Computed values

MnCuAu6 (C2/m) was studied in r2SCAN meta-GGA, where its modulus of the copper nuclear quadrupole coupling e²Qq/h equals 2.17 MHz and its maximum copper nuclear quadrupole resonance (NQR) frequency equals 1.10 MHz.
CsLiPaTe3 (P2_1/m) was studied in r²SCAN+rVV10, where its modulus of the lithium nuclear quadrupole coupling e²Qq/h equals 0.032 MHz and its maximum lithium nuclear quadrupole resonance (NQR) frequency equals 0.019 MHz.
Sr3NbN3 (P6_3/m) was studied in r2SCAN meta-GGA, where its modulus of the niobium nuclear quadrupole coupling e²Qq/h equals 224 MHz, its maximum niobium nuclear quadrupole resonance (NQR) frequency equals 37.3 MHz, its EFG Vzz (N) equals 3.20 ×10²¹ V/m², its N quadrupolar asymmetry parameter ηQ equals 0.87, its modulus of the nitrogen nuclear quadrupole coupling e²Qq/h equals 1.58 MHz and its maximum nitrogen nuclear quadrupole resonance (NQR) frequency equals 1.53 MHz.
Within r²SCAN+rVV10, BaSrPt2As2 (P-3m1) is found to have a modulus of the strontium nuclear quadrupole coupling e²Qq/h of 18.6 MHz, a maximum strontium nuclear quadrupole resonance (NQR) frequency of 3.11 MHz, an EFG Vzz (As) of -10.8 ×10²¹ V/m², an As quadrupolar asymmetry parameter ηQ of 0.00, a modulus of the arsenic nuclear quadrupole coupling e²Qq/h of 81.5 MHz and a maximum arsenic nuclear quadrupole resonance (NQR) frequency of 40.8 MHz.
Within r²SCAN+rVV10, C10H12CuN2O8S2 (P2_1/c) is found to have a modulus of the copper nuclear quadrupole coupling e²Qq/h of 64.6 MHz, a maximum copper nuclear quadrupole resonance (NQR) frequency of 32.3 MHz, an EFG Vzz (S) of 0.38 ×10²¹ V/m², a S quadrupolar asymmetry parameter ηQ of 0.79, a modulus of the sulfur nuclear quadrupole coupling e²Qq/h of 0.639 MHz and a maximum sulfur nuclear quadrupole resonance (NQR) frequency of 0.351 MHz.
hexagonal antiperovskite LiBa3N was studied in r²SCAN+rVV10, where its modulus of the barium nuclear quadrupole coupling e²Qq/h equals 76.4 MHz, its maximum barium nuclear quadrupole resonance (NQR) frequency equals 39.9 MHz, its EFG Vzz (N) equals -1.15 ×10²¹ V/m², its N quadrupolar asymmetry parameter ηQ equals 0.00, its modulus of the nitrogen nuclear quadrupole coupling e²Qq/h equals 0.566 MHz and its maximum nitrogen nuclear quadrupole resonance (NQR) frequency equals 0.425 MHz.
Within r2SCAN meta-GGA, D019 Ti3In (P6_3/mmc) is found to have a modulus of the indium nuclear quadrupole coupling e²Qq/h of 24.7 MHz and a maximum indium nuclear quadrupole resonance (NQR) frequency of 4.11 MHz.
Bi6CrO12 (R-3) was studied in r2SCAN meta-GGA, where its modulus of the chromium nuclear quadrupole coupling e²Qq/h equals 1.68 MHz and its maximum chromium nuclear quadrupole resonance (NQR) frequency equals 0.840 MHz.